Computed values

hexagonal BiSrLi (space group P63/mmc, no. 194) / r2SCAN+rVV10 / m*_DOS,e: 1.14 m0 / m*e along the lightest axis: 0.29 m0 / m*e along the heaviest axis: 0.91 m0 / energy separation to the next conduction band at the CBM: 0.82 eV / DOS effective mass md* for holes: 0.36 m0 / effective hole mass mh* along the direction of smallest mass: 0.10 m0
monoclinic SnGeI4 (space group P2/m, no. 10) / r2SCAN / m*_DOS,e: 0.42 m0 / m*e along the lightest axis: 0.26 m0 / m*e along the heaviest axis: 1.41 m0 / energy separation to the next conduction band at the CBM: 0.48 eV / DOS effective mass md* for holes: 2.23 m0 / effective hole mass mh* along the direction of smallest mass: 0.75 m0
monoclinic TiCrLiS4 (space group P2/m, no. 10) / r2SCAN+rVV10 / m*_DOS,e: 1.18 m0 / m*e along the lightest axis: 0.21 m0 / m*e along the heaviest axis: 6.48 m0 / energy separation to the next conduction band at the CBM: 0.61 eV / DOS effective mass md* for holes: 1.35 m0 / effective hole mass mh* along the direction of smallest mass: 0.36 m0